Within r²SCAN, KLiSe in P4/nmm (at 300 K) is found to have a cubic-to-harmonic force ratio in percent at classical thermal displacements of 22, a four-phonon percentage of the total scattering rate of heat-carrying phonons of 24 and a percentage contribution of tunneling to thermal conductivity of 4.
ferrobustamite (Ca5FeSi6O18) (at 300 K) was studied in r²SCAN+U, where its cubic-to-harmonic force ratio in percent at classical thermal displacements equals 14, its four-phonon percentage of the total scattering rate of heat-carrying phonons equals 11 and its percentage contribution of tunneling to thermal conductivity equals 21.
Sr2Mn2OSe2F2 in I4/mmm (at 300 K) was studied in r²SCAN, where its cubic-to-harmonic force ratio in percent at classical thermal displacements equals 20, its four-phonon percentage of the total scattering rate of heat-carrying phonons equals 23 and its percentage contribution of tunneling to thermal conductivity equals 15.
Within r²SCAN, Zr2Pd2GaBi in I-42d (at 600 K) is found to have a cubic-to-harmonic force ratio in percent at classical thermal displacements of 21, a four-phonon percentage of the total scattering rate of heat-carrying phonons of 6 and a percentage contribution of tunneling to thermal conductivity of 5.
PtCrSbO6 in P42nm (at 600 K) was studied in r²SCAN+U, where its cubic-to-harmonic force ratio in percent at classical thermal displacements equals 18, its four-phonon percentage of the total scattering rate of heat-carrying phonons equals 13 and its percentage contribution of tunneling to thermal conductivity equals 3.
Within r²SCAN, RbY3F10 in Fm-3m (at 300 K) is found to have a cubic-to-harmonic force ratio in percent at classical thermal displacements of 18, a four-phonon percentage of the total scattering rate of heat-carrying phonons of 7 and a percentage contribution of tunneling to thermal conductivity of 14.
KErTe2 in R-3m (at 300 K) was studied in r²SCAN+rVV10, where its cubic-to-harmonic force ratio in percent at classical thermal displacements equals 22, its four-phonon percentage of the total scattering rate of heat-carrying phonons equals 12 and its percentage contribution of tunneling to thermal conductivity equals 3.
Within r²SCAN+rVV10, GeP in R-3m (at 600 K) is found to have a cubic-to-harmonic force ratio in percent at classical thermal displacements of 21, a four-phonon percentage of the total scattering rate of heat-carrying phonons of 17 and a percentage contribution of tunneling to thermal conductivity of 0.00.